Computed values

At the r2SCAN meta-GGA level, SrIr2Ga2B (space group P4/mmm) shows a field gradient Vzz (Sr) of -2.22 ×10²¹ V/m², a field gradient's asymmetry (Sr) of 0.00, a quadrupole coupling size (Sr) of 16.3 MHz, a highest NQR line (Sr) of 2.72 MHz, a field gradient Vzz (Ga) of -2.33 ×10²¹ V/m² and a field gradient's asymmetry (Ga) of 0.00.
According to r2SCAN meta-GGA, Na2ZnGe2S6 (space group Cc, No. 9) has a highest polar longitudinal frequency of 443 cm-1.
According to r2SCAN+U, NaAgCrCl6 (space group C2, No. 5) has a mean electron mass of 16.00 m_e.
At the r2SCAN+D3(BJ) level, a nanosheet of La2PbI2 (space group P-3m1, No. 164) (2 monolayers) shows a mean distance to the nearest neighbour of 3.273 Å, a height between the outermost atoms of 18.40 Å and a mean spacing of the layers of 10.87 Å.
At the r2SCAN meta-GGA level, RbLaF4 (space group Pnma, No. 62) shows a vibrational free energy (50 K) of 37 meV/atom, a vibrational free energy (100 K) of 34 meV/atom, a vibrational free energy (200 K) of 18 meV/atom, a vibrational free energy (298 K) of -8 meV/atom, a vibrational free energy (600 K) of -131 meV/atom and a vibrational free energy (1000 K) of -352 meV/atom.
At the TASK level, Ag3NbO4 (space group Imm2, No. 44) shows a mean electron mass of 0.63 m_e.
According to r2SCAN+U, Pu2Br2Cl3 (space group C2/m, No. 12) has a field gradient Vzz (Br) of 7.67 ×10²¹ V/m², a field gradient's asymmetry (Br) of 0.65, a quadrupole coupling size (Br) of 57.2 MHz and a highest NQR line (Br) of 30.6 MHz.
According to r2SCAN+rVV10, (C12H14N2)Cl2 (space group P-1, No. 2) has a field gradient Vzz (N) of 2.69 ×10²¹ V/m², a field gradient's asymmetry (N) of 0.13, a quadrupole coupling size (N) of 1.33 MHz, a highest NQR line (N) of 1.04 MHz, a field gradient Vzz (Cl) of 3.05 ×10²¹ V/m² and a field gradient's asymmetry (Cl) of 0.12.
At the HSE06 hybrid DFT level, Mg on Si's site next to interstitial O in beta-Si3N4 (space group P63/m) (remark: Mg_Si–O_i(+1) can rearrange into a lower defect; Mg_Si–O_i can rearrange into a lower defect; shallow levels aren't counted) shows a highest stable charge of 1 e.
According to r2SCAN meta-GGA, Ni12ZnSb3 (space group P4/mmm, No. 123) has a log moment slope with log volume of 4.70 and a hydrostatic bulk modulus of 188 GPa.
At the r2SCAN with HSE06 band edges level, ErPt3 on GaN(10-10) (remark: this method failed its lab check; 4f levels left out) shows an electron barrier of 1.09 eV and a hole barrier of 2.06 eV.
According to HSE06 hybrid DFT, the (110) surface of In2GeSe4 (space group C2/m) (ending in half a plane of Ge over Se, from the bulk band edges) has a surface ionization energy of 5.13 eV.